{"formula": "Sr₉Bi₄O₃", "sg": "I4mm", "xc": "G0W0 with spin-orbit coupling", "theoretical band gap [eV]": 1.1}
{"formula": "BaCaCdO₃", "sg": "Cmcm", "xc": "DFT-r2SCAN", "volume [Å³ per atom]": 18}
{"formula": "GeAsSe", "sg": "Pnna", "case": "Se 3d5/2 photoelectron line", "xc": "DFT-HSE06", "binding energy from the valence band top [eV]": 52.58}
{"formula": "MgNbIrZn", "sg": "F4̄3m", "xc": "DFT-r2SCAN", "volume [Å³ per atom]": 16}